DFT results

Formula & Symmetry & Case & Theory & Remark & Result \\
\hline
monoclinic WAlO$_4$ & #12 & neutral O-site vacancy (VO), Wyckoff position 4i (0.38, 0, 0.22), O-rich limit & r2SCAN+U & may be in an excited spin state & formation energy 5.7 eV \\
cubic Zn$_6$Fe & #225 & - & r²SCAN & - & net magnetic moment 0.0 μB per atom \\
rhombohedral CsIF$_6$ & #148 & -2% equibiaxial strain in (10-10) & GGA-PBEsol & - & theoretical band gap 4.1 eV \\
monoclinic Ag$_3$P$_{11}$ & #8 & -1% equibiaxial strain in (100) & r2SCANh & - & theoretical band gap 1.4 eV \\
tetragonal GeS$_2$ & #137 & electron carriers & HSE06 + spin-orbit coupling & - & highest power factor over relaxation time (with a coefficient of at least 100 microvolt per K, 300 K) 2.0 ×10¹⁰ W/(m K² s); highest power factor over relaxation time (with a coefficient of at least 100 microvolt per K, 600 K) 58 ×10¹⁰ W/(m K² s) \\
rhombohedral ZnAgPdCa & #160 & - & GGA-PBEsol & - & formation energy -0.4 eV per atom \\
tetragonal AuRhMn$_2$N & #123 & - & r²SCAN & - & states at Fermi level with spin-orbit coupling 0.41 per eV per atom \\
R-3 MgTiO3(10-14) on C2221 BaNb2O6(010) & - & - & r2SCAN+rVV10 with HSE06 band edges & - & valence offset (film less substrate) -0.52 eV; conduction offset (film less substrate) 0.40 eV \\
orthorhombic AgPdCa & #74 & - & HISS & - & theoretical band gap 0.0 eV \\
tetragonal ZrAg$_4$Se$_4$ & #121 & - & r2SCAN + spin-orbit coupling & - & undoped Seebeck coefficient with scattering by density of states (900 K) -750 μV/K \\
tetragonal RuMg$_2$O$_4$ & #91 & - & r2SCAN and PBEsol+U & - & highest polar longitudinal frequency 919 cm-1 \\
rhombohedral AlLuB$_2$O$_6$ & #148 & - & PET-OMAD-S (machine-learned potential) & - & shear modulus (Hill average) 82.00 GPa; Young's modulus (Hill average) 209.1 GPa; elastic constant C11 333.3 GPa; elastic constant C12 102.9 GPa; elastic constant C13 95.08 GPa; elastic constant C33 192.2 GPa \\
tetragonal MnSr$_4$F$_{10}$ & #87 & - & r2SCAN+U & - & elastic constant (C16) 7.9 GPa \\
K5AgI4 & I4/mmm & - & r2SCAN+rVV10 & - & volume 43 Å³ per atom \\
tetragonal AgPt$_2$La$_7$ & #127 & - & r²SCAN & - & volume 31 Å³ per atom \\
SrCu2Ag & R3m & - & r²SCAN & - & volume 22 Å³ per atom \\
Sc4RuPt3 & P4/mmm & - & r²SCAN & - & formation energy -1.2 eV per atom \\
orthorhombic SnMgAgSe$_4$ & #74 & - & r2SCAN+rVV10 & - & volume 24 Å³ per atom \\
tetragonal FeNdSi$_3$ & #107 & - & PBEsol+U & - & volume 16 Å³ per atom \\
Co2MnIn & Fm-3m & - & r²SCAN & - & bulk modulus 127 GPa \\
tetragonal PdMoTiHf & #99 & - & PET-OMat-S (machine-learned potential) & - & lowest optical phonon at the zone centre (negative if imaginary) 102.6 cm⁻¹ \\
monoclinic Hf$_3$Ba$_2$O$_8$ & #12 & - & r²SCAN & - & electron Frohlich coupling 2.87; electron polaron binding 189 meV; electron polaron mass 1.5 m_e; mean longitudinal polar phonon 63 meV \\
trigonal Sn$_2$Mg$_2$LaBa & #164 & - & r²SCAN & - & interband ε2 (0.5 eV) 23; interband ε2 (0.75 eV) 18; interband ε2 (1 eV) 13; interband ε2 (1.25 eV) 18; interband ε2 (1.5 eV) 17; interband ε2 (2 eV) 15 \\
MnWF6 & R-3 & (01-12) surface, ending in F over 2 F & r2SCAN+U & - & filled surface states above valence top 0.39 eV; tensile surface stress averaged over directions -0.1 N/m \\